gallium aluminum tungsten oxide GaAlWO6 (P42nm)
functional: r2SCAN+rVV10
magnetic moment per formula unit: 0.00 μB

Fe7Co4Ni3 (Pm)
functional: GGA-PBE
remark: another spin order may be lower
magnetic moment per formula unit: 26.20 μB

Ru6CoIr intermetallic (Pm-3)
functional: GAM
remark: another spin order may be lower
magnetic moment per formula unit: 1.25 μB

potassium thallium antimonide K2TlSb2 (Pnma)
functional: r²SCAN
magnetic moment per formula unit: 0.00 μB

GdSn3 intermetallic (P4/mmm)
functional: r²SCAN
magnetic moment per formula unit: 0.00 μB

scandium vanadium oxide Sc3VO (P4/mmm)
functional: r²SCAN
magnetic moment per formula unit: 0.00 μB

ZnAlSbSe (R3m)
functional: HSE
magnetic moment per formula unit: 0.00 μB

thallium cerium neptunium selenide Tl2CeNp2Se6 (C2/m)
functional: r2SCAN+rVV10
magnetic moment per formula unit: 8.00 μB